Calculated properties

CaSc₄In₅ (space group P4/mmm)
functional: r2SCAN
net moment: 0.07 μB per atom

ScCoSb (space group F4̄3m)
functional: r2SCAN
net moment: 0.00 μB per atom

YRh5Sn2 (space group Immm)
functional: r2SCAN
net moment: 0.10 μB per atom

SrNi₂C₂ (space group P4/mbm)
functional: r2SCAN
net moment: 0.00 μB per atom

Cu₂PSe₃ (space group Imm2)
functional: r2SCAN
net moment: 0.00 μB per atom

Rb₂AgGdCl₆ (space group Fm3̄m)
functional: r²SCAN+rVV10
net moment: 0.70 μB per atom

Fr₂AgInF₆ (space group Fm3̄m)
functional: r²SCANh
net moment: 0.00 μB per atom

BaMoF₆ (space group R3̄m)
functional: r2SCAN
net moment: 0.25 μB per atom

SnF₃ (space group P4₂/mcm)
functional: r²SCAN+rVV10
net moment: 0.00 μB per atom

RbMgFe2Cl8 (space group C2/m)
functional: r²SCAN+U+rVV10
net moment: 0.75 μB per atom

Fe₂AuAs (space group P2₁/m)
functional: r²SCAN+rVV10
remark: the magnetic order is undecided
net moment: 1.38 μB per atom

HfCrRuAl (space group F-43m)
functional: r²SCAN-L
net moment: 0.75 μB per atom

ScIn2N3 (space group Pnma)
functional: r2SCAN
net moment: 0.00 μB per atom

Zn3ZrS5 (space group P3m1)
functional: r²SCAN+rVV10
net moment: 0.00 μB per atom

LiPa₃O₈ (space group Pm3̄m)
functional: HSE06
net moment: 0.00 μB per atom

ScZr₅In₂ (space group Pbam)
functional: r2SCAN
net moment: 0.00 μB per atom

Y₆MgIn₃ (space group P2₁/m)
functional: r2SCAN
net moment: 0.00 μB per atom

Mg₂Ti₇O₁₅ (space group P2₁/m)
functional: r²SCAN+U
net moment: 0.08 μB per atom

V₃Si (space group I4̄2m)
functional: r2SCAN
net moment: 0.00 μB per atom

SrZn7O8 (space group P3m1)
functional: HSE06
net moment: 0.00 μB per atom

Al₂MoO₆ (space group P4₂/mcm)
functional: r2SCAN
net moment: 0.00 μB per atom

CuF₃ (space group C2/m)
functional: HISS
net moment: 0.50 μB per atom

GeSi₂N₄ (space group P6₃/m)
functional: r2SCAN
net moment: 0.00 μB per atom

TiNbMo2O6 (space group R3), at 10 GPa
functional: MS0
net moment: 0.29 μB per atom

OsTlBr₆ (space group R3̄m), same cell size and shape as OsTlCl₆
functional: r2SCAN
net moment: 0.00 μB per atom

Sr₁₁LaFe₆Mo₆O₃₆ (space group P1)
functional: r²SCAN+U
net moment: 0.15 μB per atom

Ge₂SiO₆ (space group Pnnm)
functional: HSE06
net moment: 0.00 μB per atom

NpO2Br2 (space group I4/mmm)
functional: r²SCAN+rVV10
net moment: 0.00 μB per atom

ZrMoGa3 (space group Cm)
functional: r2SCAN
net moment: 0.00 μB per atom

ZrRh₃Ge₂ (space group P6₃/mmc)
functional: r2SCAN
net moment: 0.00 μB per atom

Rh₃Cu₂Ag₂ (space group Cmcm)
functional: PBEsol
net moment: 0.04 μB per atom

MoAsF₆ (space group R3̄)
functional: MGGAC
net moment: 0.38 μB per atom